First-principles data

[r2SCAN+rVV10] orthorhombic O₂RuF₅ (space group Immm): average Bader volume of Ru = 9.7 Å^3, average Bader volume of O = 15.1 Å^3, average Bader volume of F = 15.3 Å^3
[r2SCAN] tetragonal Ga₁₁Ti₅ (space group P4mm): dNN(Ti–Ga) = 2.70 Å, first-neighbor distance r(Ga–Ga) = 2.73 Å
[r2SCAN] tetragonal Ga₄Ta₂Zr (space group I4/mmm): density of states at the Fermi level with spin-orbit coupling = 0.19 per eV per atom
[r2SCAN+rVV10] Ag2SbTe5 (space group P-1): density of states at the Fermi level with spin-orbit coupling = 0.32 per eV per atom
[PBEsol] monoclinic ordered Mo₀.₇₅W₀.₂₅O₃ (space group Cm), -2.4% biaxial strain parallel to (001): strain energy = 10.56 meV/atom, average of the two in-plane principal stresses (tension taken as positive) = -5.474 GPa
[r2SCAN] V4NiRh4 (space group I4/mmm): V-3d N(EF) per eV per V atom = 1.30, Ni-3d N(EF) per eV per Ni atom = 0.51, Rh-4d N(EF) per eV per Rh atom = 0.68
[PBEsol] rhombohedral CuLa₂ (space group R3̄m) (remark: doubtful: the cell is unstable against strain in DFT): elastic constant C11 = 28.56 GPa, elastic constant C12 = 51.46 GPa, elastic constant C13 = 29.14 GPa, elastic constant C33 = 34.97 GPa, elastic constant C44 = 13.34 GPa
[r2SCAN+rVV10] triclinic C₆H₁₀Cu₄I₄N₈S₂ (space group P1̄): Bader partial charge averaged over Cu sites = 0.45 e, Bader partial charge averaged over C sites = 0.35 e, Bader partial charge averaged over N sites = -0.45 e, Bader partial charge averaged over H sites = 0.09 e, Bader partial charge averaged over S sites = 0.27 e, Bader partial charge averaged over I sites = -0.43 e